r²SCAN run on P5 S1 Sc6 [C2/m] (remark: metallic, and in good metals electrons carry most of the heat) finished: bulk modulus divided by modulus of rigidity = 1.40, longitudinal sound velocity = 7.71 km/s, transverse sound velocity = 4.66 km/s, mean acoustic wave velocity = 5.16 km/s, θ_Debye = 579 K, κ_min = 1.3 W/(m K)
HSE06+D3 run on Al1 Ga1 Te2 [P6_3mc] finished: calculated minimum direct energy gap = 1.72 eV, calculated E_g (with SOC) = 0.90 eV, ρ_calc = 5.06 g/cm^3, energy relative to competing phases = 5 meV per atom
r²SCAN run on Al1 Cr1 [P4/nmm] finished: resistivity–mean free path product along the worst axis = 30.4 ×10⁻¹⁶ Ω m²
r²SCAN run on Co2 Cr8 Cu1 Fe1 S16 [R3m] finished: volume magnetization μ_0M = 0.31 T